{"compound": "BiCuS2", "space_group": "#62", "method": "RPBE", "volume of the conventional unit cell (Z = 4) [Å³]": 384.7, "volume per atom [Å³]": 24.04}
{"compound": "Ru3TiBa4O12", "space_group": "#166", "method": "r²SCAN", "unit cell volume (hexagonal axes) [Å³]": 810.6, "number of atoms in the cell": 60}
{"compound": "TaHf2O2N3", "space_group": "#63", "method": "r²SCAN", "unit-cell volume [Å³]": 431.0, "number of formula units Z": 4}
{"compound": "ordered Ge0.7Si0.3", "space_group": "#44", "method": "GFN1-xTB (tight binding)", "unit-cell volume [Å³]": 471.7, "number of atoms in the cell": 20}
{"compound": "CuRuZr3", "space_group": "#63", "method": "r²SCAN", "conventional cell volume (20 atoms) [Å³]": 370.2}
{"compound": "MgNi2Si2", "space_group": "Cmcm", "method": "r²SCAN", "volume of the unit cell [Å³]": 278.2, "number of atoms in the cell": 20, "volume per atom [Å³]": 13.91}
{"compound": "CdLi2Ge", "space_group": "#225", "method": "GGA-PBE", "cell volume (Z = 4) [Å³]": 264.8}
{"compound": "AuO", "space_group": "#12", "method": "MACE-MPA-0+D3(BJ) (machine-learned potential)", "unit cell volume (Z = 4) [Å³]": 122.5}
{"compound": "NiRu", "space_group": "#156", "method": "r²SCAN", "volume of the conventional unit cell [Å³]": 73.33, "number of atoms in the cell": 6}
{"compound": "TiCrC2", "space_group": "R-3m", "method": "r²SCAN", "cell volume (hexagonal axes) [Å³]": 113.2, "number of formula units Z": 3}
{"compound": "ordered Cd0.25Zn0.75S", "space_group": "#215", "method": "GGA-PBEsol", "unit cell volume (8 atoms) [Å³]": 164.5}
{"compound": "V2Ti2Si4As3P", "space_group": "#107", "method": "GGA-PBEsol", "unit-cell volume [Å³]": 345.6, "number of formula units Z": 2, "volume per atom [Å³]": 14.40}
{"compound": "Al3CuCo3W", "space_group": "#99", "method": "MACE-MPA-0 (machine-learned potential)", "cell volume V [Å³]": 101.7, "number of formula units Z": 1, "volume per atom [Å³]": 12.72}
{"compound": "Hf3Mg2Ba3As10", "space_group": "#38", "method": "PET-OMat-S (machine-learned potential)", "volume of the conventional unit cell [Å³]": 901.8, "number of formula units Z": 2}
{"compound": "Hf2Y2O7", "space_group": "#12", "method": "MACE-MPA-0 (machine-learned potential)", "cell volume (Z = 2) [Å³]": 364.4}
{"compound": "RbGeCl3", "space_group": "#161", "method": "r²SCAN+rVV10", "unit-cell volume (hexagonal axes, 30 atoms) [Å³]": 887.1}
{"compound": "CO2", "space_group": "#180", "method": "PET-MAD-S 1.6 (machine-learned potential)", "volume of the unit cell (9 atoms) [Å³]": 72.26}
{"compound": "Y6SbAs3Se2", "space_group": "C2", "method": "r²SCAN", "cell volume (24 atoms) [Å³]": 607.1}
{"compound": "Ga3BP4", "space_group": "#115", "method": "r²SCAN", "unit cell volume [Å³]": 143.3, "number of formula units Z": 1}
{"compound": "Co3Sc2Si", "space_group": "#194", "method": "r²SCAN", "cell volume [Å³]": 166.1, "number of formula units Z": 2, "volume per atom [Å³]": 13.84}
{"compound": "InGaAl2PAs3", "space_group": "Amm2", "method": "GFN1-xTB (tight binding)", "cell volume [Å³]": 367.2, "number of atoms in the cell": 16, "volume per atom [Å³]": 22.95}
{"compound": "OsNi3B4", "space_group": "Pm", "method": "GGA-PBE", "unit-cell volume (8 atoms) [Å³]": 69.20}
{"compound": "Au5SbS4", "space_group": "#36", "method": "r²SCAN+rVV10", "volume of the unit cell (40 atoms) [Å³]": 866.8}
{"compound": "CuPdHf4", "space_group": "#123", "method": "r²SCAN+rVV10", "volume of the unit cell [Å³]": 111.9, "number of atoms in the cell": 6, "volume per atom [Å³]": 18.65}